Calculated properties

With PBE0, we obtain for In$_{3}$NaAs$_{2}$Se$_{2}$ in P$\bar{4}$m2, #115 a calculated lowest direct band-gap energy E$_{dir}$ of 1.765 eV.

With HSE06+D3(BJ), we obtain for HfPtS4 in P1 a calculated lowest direct band-gap energy E$_{dir}$ of 1.790 eV.

With r2SCAN0, we obtain for ordered CdS$_{0.5}$Te$_{0.5}$ in P3m1, #156 a calculated lowest direct band-gap energy E$_{dir}$ of 1.763 eV.

Calculations on ZrSeS in P$\bar{4}$m2, #115 with HSE06 yield a calculated lowest direct band-gap energy E$_{dir}$ of 0.768 eV.